Simulation summary

Within DFT (r2SCAN), PdCuGa6 in #12 is found to have a N(EF) of 0.32 per eV per atom. Ba3Ta2MoO9 in #164 was studied in r²SCAN+U, where its N(EF) equals 0.12 per eV per atom. CuFeAlS4 in P4122 was studied in DFT (r2SCAN), where its N(EF) equals 0.086 per eV per atom. Within DFT (r2SCAN), LaNiIn3 in #62 is found to have a N(EF) of 0.45 per eV per atom. Co2Pt2O7 in Fd-3m was studied in r²SCAN+U, where its N(EF) equals 0.35 per eV per atom. Within DFT (r2SCAN), CaHf2N3 in #194 is found to have a N(EF) of 0.18 per eV per atom. Within DFT (r2SCAN), YCoC2 in #9 is found to have a N(EF) of 0.19 per eV per atom. Within r²SCAN+rVV10, HfTa2Se4S2 in Pm is found to have a N(EF) of 0.21 per eV per atom. CaSc2Se3 in Immm was studied in DFT (r2SCAN), where its N(EF) equals 0.48 per eV per atom. Mo3AuN in #221 was studied in DFT (r2SCAN), where its N(EF) equals 0.82 per eV per atom. Sr2Pt3GeSi4 in #115 was studied in DFT (r2SCAN), where its N(EF) equals 0.38 per eV per atom. Within DFT (r2SCAN), Mo in #223 is found to have a N(EF) of 0.52 per eV per atom. La2Au3 in #166 was studied in DFT (r2SCAN), where its N(EF) equals 0.85 per eV per atom. V12CrSi3 in #47 was studied in DFT (r2SCAN), where its N(EF) equals 0.97 per eV per atom. Within r²SCAN+rVV10, K6TaAs4 in #186 is found to have a N(EF) of 0.86 per eV per atom. Y3VCo8 in #160 was studied in DFT (r2SCAN), where its N(EF) equals 0.91 per eV per atom. Within r²SCAN+rVV10, Ba2RhSb in Amm2 is found to have a N(EF) of 0.26 per eV per atom. Within DFT (r2SCAN), Sr5In2Sn in #140 is found to have a N(EF) of 0.65 per eV per atom. Within r²SCAN+rVV10, La6As2P3Te in #12 is found to have a N(EF) of 0.21 per eV per atom. Within DFT (r2SCAN), La6Mg23Ir in #225 is found to have a N(EF) of 0.86 per eV per atom. Within DFT (r2SCAN), ScMg5 in #12 is found to have a N(EF) of 0.52 per eV per atom. Within DFT (r2SCAN), ordered ZrAsSe0.5S0.5 in #44 is found to have a N(EF) of 0.16 per eV per atom. YFeNi4 in #187 was studied in DFT (r2SCAN), where its N(EF) equals 0.72 per eV per atom. BaMg2ZnGa in #107 was studied in DFT (r2SCAN), where its N(EF) equals 0.54 per eV per atom. HgIr(PO4)2 in #12 was studied in DFT (r2SCAN), where its N(EF) equals 0.20 per eV per atom. Within DFT (r2SCAN), W2Ru3Os3 in Pm is found to have a N(EF) of 0.88 per eV per atom. Within DFT (r2SCAN), Nb2Co3Ir3 in #6 is found to have a N(EF) of 0.47 per eV per atom. Within r²SCAN+U+rVV10, RbPbMn2I8 in #147 is found to have a N(EF) of 0.47 per eV per atom. V3Ru2Ga2 in #166 was studied in DFT (r2SCAN), where its N(EF) equals 0.28 per eV per atom. Ba3PdCu in #11 was studied in DFT (r2SCAN), where its N(EF) equals 0.62 per eV per atom. Within DFT (r2SCAN), MgPt in #123 is found to have a N(EF) of 0.20 per eV per atom. Pd7Al2Sn in I4/mmm was studied in DFT (r2SCAN), where its N(EF) equals 0.26 per eV per atom.